Calculations on interstitial hydrogen in cubic Ni6IrIn (space group Fm-3m, No. 225) with r²SCAN yield a binding energy of one added H atom of 0.04 eV, a volume that one added H atom takes up of 2.0 Å³ and a net moment lost on adding one H atom of -0.22 μB.
Calculations on interstitial H in Th5Pd2Au (space group I4/mcm) with r²SCAN yield a binding energy of one added H atom of 0.78 eV, a volume that one added H atom takes up of 3.3 Å³ and a change of the cell's net moment with one H atom added of 0.00 μB.
With r²SCAN, we obtain for interstitial hydrogen in monoclinic HfZr5N5 (space group C2/m, No. 12) a binding energy of one added H atom of 0.60 eV, a volume that one added H atom takes up of -0.5 Å³ and a change of the cell's net moment with one H atom added of 0.00 μB.